{"compound": "Fd-3m LaPt2(111) on Fm-3m Ar(111)", "method": "r2SCAN+rVV10", "remark": "this method failed a lab check: work of separation", "work of separation [J/m²]": 0.14}
{"compound": "cubic LaH2(110) on hexagonal Hf(10-11)", "method": "r2SCAN+rVV10", "work of separation [J/m²]": 1.90, "shortest distance across [Å]": 2.07, "contact potential [eV]": -2.24}
{"compound": "cubic HfW2(100) on orthorhombic Sb2Se3(100)", "method": "r2SCAN+rVV10", "remark": "this method failed a lab check: work of separation", "work of separation [J/m²]": 3.32}
{"compound": "tetragonal ZnP2(001) on orthorhombic LiC(011)", "method": "r2SCAN+rVV10", "work of separation [J/m²]": 0.703, "shortest distance across [Å]": 2.05, "interface dipole [eV]": 1.93}
{"compound": "Rh(111) on OsO2(110) (rutile structure)", "method": "r2SCAN+rVV10", "work of separation [J/m²]": 2.43, "work of adhesion (at most twice the metal's surface energy) [J/m²]": 2.43, "contact angle [degrees]": 95, "spacing [Å]": 1.56}
{"compound": "rhombohedral Sb(0001) on hexagonal La(0001)", "method": "r2SCAN+rVV10", "work of separation [J/m²]": 1.43, "shortest distance across [Å]": 3.04, "contact potential [eV]": 0.935}
{"compound": "cubic Li2Te(111) on cubic Ge(110), lattice match 2", "method": "r2SCAN+rVV10", "work of separation [J/m²]": 0.387, "shortest distance across [Å]": 2.54, "interface dipole [eV]": -1.22}
{"compound": "benitoite-type BaTiSi3O9(0001) on cubic Si(111)", "method": "r2SCAN+rVV10", "work of separation [J/m²]": 3.15, "shortest distance across [Å]": 1.65, "interface dipole [eV]": -0.151}